{"compound": "BiRh4Sr2As3", "space_group": "P-4m2, #115", "method": "r2SCAN", "energy above the hull (EAH) [meV/atom]": 110, "energy of cohesion [eV atom⁻¹]": 4.33, "density of states at the Fermi level [per eV per atom]": 0.53, "unrenormalized Sommerfeld coefficient γ_0 [mJ/(mol K²)]": 12.6, "calculated density [g/cm3]": 8.47, "formation energy per atom including spin-orbit coupling [eV atom⁻¹]": -0.687}
{"compound": "Sn2La5Sb", "space_group": "I4/mcm, #140", "method": "r2SCAN", "energy above the hull (EAH) [meV/atom]": 40, "energy of cohesion [eV atom⁻¹]": 4.50, "density of states at the Fermi level [per eV per atom]": 0.68, "unrenormalized Sommerfeld coefficient γ_0 [mJ/(mol K²)]": 12.80, "calculated density [g/cm3]": 6.53, "formation energy per atom including spin-orbit coupling [eV atom⁻¹]": -0.917}
{"compound": "Y8CSe3S4", "space_group": "R-3m, #166", "method": "r2SCAN", "energy above the hull (EAH) [meV/atom]": 26, "energy of cohesion [eV atom⁻¹]": 5.75, "density of states at the Fermi level [per eV per atom]": 0.40, "unrenormalized Sommerfeld coefficient γ_0 [mJ/(mol K²)]": 15.2, "calculated density [g/cm3]": 5.19}
{"compound": "Ga2ZnAg2", "space_group": "Cmc21, #36", "method": "r2SCAN", "energy above the hull (EAH) [meV/atom]": 79, "energy of cohesion [eV atom⁻¹]": 2.53, "density of states at the Fermi level [per eV per atom]": 0.23, "unrenormalized Sommerfeld coefficient γ_0 [mJ/(mol K²)]": 2.70, "calculated density [g/cm3]": 8.24}
{"compound": "NbAuZn4", "space_group": "P6/mmm", "method": "r2SCAN", "energy above the hull (EAH) [meV/atom]": 88, "energy of cohesion [eV atom⁻¹]": 2.75, "density of states at the Fermi level [per eV per atom]": 0.35, "unrenormalized Sommerfeld coefficient γ_0 [mJ/(mol K²)]": 4.98, "calculated density [g/cm3]": 10.02, "formation energy per atom including spin-orbit coupling [eV atom⁻¹]": -0.132}
{"compound": "Mn2NbZr", "space_group": "I4/mmm, #139", "method": "r2SCAN", "energy above the hull (EAH) [meV/atom]": 127, "energy of cohesion [eV atom⁻¹]": 4.65, "density of states at the Fermi level [per eV per atom]": 0.49, "unrenormalized Sommerfeld coefficient γ_0 [mJ/(mol K²)]": 4.60, "calculated density [g/cm3]": 7.03}
{"compound": "Cu4HfSc3", "space_group": "R-3m, #166", "method": "r2SCAN", "energy above the hull (EAH) [meV/atom]": 26, "energy of cohesion [eV atom⁻¹]": 4.47, "density of states at the Fermi level [per eV per atom]": 0.70, "unrenormalized Sommerfeld coefficient γ_0 [mJ/(mol K²)]": 13.20, "calculated density [g/cm3]": 6.98, "formation energy per atom including spin-orbit coupling [eV atom⁻¹]": -0.222}
{"compound": "MgCoZn11", "space_group": "C2/m", "method": "r2SCAN", "energy above the hull (EAH) [meV/atom]": 53, "energy of cohesion [eV atom⁻¹]": 1.77, "density of states at the Fermi level [per eV per atom]": 0.36, "unrenormalized Sommerfeld coefficient γ_0 [mJ/(mol K²)]": 10.9, "calculated density [g/cm3]": 7.08}
{"compound": "Ga3Zn3Mg2", "space_group": "Pmmm, #47", "method": "r2SCAN", "energy above the hull (EAH) [meV/atom]": 80, "energy of cohesion [eV atom⁻¹]": 2.09, "density of states at the Fermi level [per eV per atom]": 0.29, "unrenormalized Sommerfeld coefficient γ_0 [mJ/(mol K²)]": 5.44, "calculated density [g/cm3]": 5.68}
{"compound": "V5Ge3", "space_group": "P63/mcm, #193", "method": "r2SCAN", "energy above the hull (EAH) [meV/atom]": 39, "energy of cohesion [eV atom⁻¹]": 4.76, "density of states at the Fermi level [per eV per atom]": 0.69, "unrenormalized Sommerfeld coefficient γ_0 [mJ/(mol K²)]": 12.96, "calculated density [g/cm3]": 6.85}
{"compound": "LaY2Al2", "space_group": "P4/mbm", "method": "r2SCAN", "energy above the hull (EAH) [meV/atom]": 71, "energy of cohesion [eV atom⁻¹]": 4.19, "density of states at the Fermi level [per eV per atom]": 0.85, "unrenormalized Sommerfeld coefficient γ_0 [mJ/(mol K²)]": 10.00, "calculated density [g/cm3]": 4.52}
{"compound": "AuY6Te2", "space_group": "P-62m, #189", "method": "r2SCAN+rVV10", "energy above the hull (EAH) [meV/atom]": 40, "energy of cohesion [eV atom⁻¹]": 4.79, "density of states at the Fermi level [per eV per atom]": 0.95, "unrenormalized Sommerfeld coefficient γ_0 [mJ/(mol K²)]": 20.16, "calculated density [g/cm3]": 6.66, "formation energy per atom including spin-orbit coupling [eV atom⁻¹]": -0.923}
{"compound": "Al4Au3Cu7", "space_group": "C2/m, #12", "method": "r2SCAN", "energy above the hull (EAH) [meV/atom]": 73, "energy of cohesion [eV atom⁻¹]": 3.89, "density of states at the Fermi level [per eV per atom]": 0.28, "unrenormalized Sommerfeld coefficient γ_0 [mJ/(mol K²)]": 9.4, "calculated density [g/cm3]": 9.82, "formation energy per atom including spin-orbit coupling [eV atom⁻¹]": -0.195}
{"compound": "Rh3Ti2Sc", "space_group": "P4/mmm, #123", "method": "r2SCAN", "energy above the hull (EAH) [meV/atom]": 21, "energy of cohesion [eV atom⁻¹]": 5.83, "density of states at the Fermi level [per eV per atom]": 0.85, "unrenormalized Sommerfeld coefficient γ_0 [mJ/(mol K²)]": 12.00, "calculated density [g/cm3]": 8.07}
{"compound": "PdCa2N", "space_group": "Cmcm, #63", "method": "r2SCAN", "energy above the hull (EAH) [meV/atom]": 117, "energy of cohesion [eV atom⁻¹]": 4.01, "density of states at the Fermi level [per eV per atom]": 0.18, "unrenormalized Sommerfeld coefficient γ_0 [mJ/(mol K²)]": 1.76, "calculated density [g/cm3]": 4.40}
{"compound": "Ga4In2Mg3", "space_group": "C2/c, #15", "method": "r2SCAN", "energy above the hull (EAH) [meV/atom]": 96, "energy of cohesion [eV atom⁻¹]": 2.42, "density of states at the Fermi level [per eV per atom]": 0.35, "unrenormalized Sommerfeld coefficient γ_0 [mJ/(mol K²)]": 7.47, "calculated density [g/cm3]": 5.28}